Computed values

Sn3(P2O7)2 (P21/c) / DFT (r2SCAN) / vibrational free energy F$_{vib}$ at T = 50 K: 90 meV/atom / vibrational free energy F$_{vib}$ at T = 100 K: 88 meV/atom / vibrational free energy F$_{vib}$ at T = 200 K: 78 meV/atom / vibrational free energy F$_{vib}$ at T = 298 K: 63 meV/atom / vibrational free energy F$_{vib}$ at T = 600 K: -17 meV/atom / vibrational free energy F$_{vib}$ at T = 1000 K: -173 meV/atom
cubic Cs$_2$SiH$_6$ (Fm$\bar{3}$m, no. 225) / DFT (PBEsol) / calculated band-gap energy: 2.30 eV
cubic CaSc$_2$O$_4$ (calcium scandate) (Fd$\bar{3}$m, no. 227) / diffusion Monte Carlo on cohesion (with LDA's fixed nodes) / diffusion Monte Carlo cohesive energy: 6.63 eV per atom
trigonal Sc$_3$Si$_5$ (P31m, no. 157), neutral interstitial silicon, 24-atom supercell / r2SCAN+D3(BJ) (remark: doubtful: the average over energy may be far from the value at the Fermi level itself, and can even change the other way) / electronic DOS in a window of about ±0.4 eV centered on the Fermi energy: 0.376 states/eV per atom
thortveitite-type scandium pyrogermanate, holes / r2SCAN + SOC (remark: The holes are so heavy that they may hop rather than move in bands, which the calculation assumes) / peak τ-scaled power factor σS²/τ at 300 K: 15 ×10¹⁰ W/(m K² s) / peak τ-scaled power factor σS²/τ at 600 K: 17 ×10¹⁰ W/(m K² s) / peak τ-scaled power factor σS²/τ at 900 K: 20 ×10¹⁰ W/(m K² s)
monoclinic Sr$_3$Ca$_3$GeO$_8$ (C2/m, no. 12), biaxially strained by -1.5% in the (001) plane / DFT (r2SCAN) / volume: 15.0 Å³ per atom
antifluorite magnesium germanide (Fm$\bar{3}$m, no. 225), nitrogen atom occupying a germanium lattice site / r2SCAN with HSE06 band edges / (+/0) thermodynamic transition level above the valence band edge: 0.41 eV / (+/0) thermodynamic transition level below the conduction band edge: 0.11 eV
CsRb(BF4)2 (R-3m) / DFT (r2SCAN) / occupation n_2p per F atom: 5.6 / band center ε_2p − E$_{VBM}$ of occupied F states: -1.65 eV
rhombohedral Ag$_6$SeO$_6$ (R$\bar{3}$, no. 148) / hybrid DFT (HSE06) (remark: doubtful: it relaxed to a cell whose proportions differ from the given one's by over 8%) / volume: 14.1 Å³ per atom
cubic HfRuRhGa (F$\bar{4}$3m, no. 216) / hybrid DFT (HSE06) / calculated E$_{gap}$ with SO coupling: 0.00 eV
hexagonal Sc$_4$AuC$_2$Bi (P$\bar{6}$m2, no. 187) / hybrid DFT (HSE06) / largest magnitude of the magnetisation integrated over one Sc-centred atomic sphere: 0.13 μ_B
tetragonal YRu$_2$Ge$_2$ (I4/mmm, no. 139), neutral ruthenium vacancy, Ru-rich conditions / DFT (r2SCAN) / energy of formation: 1.45 eV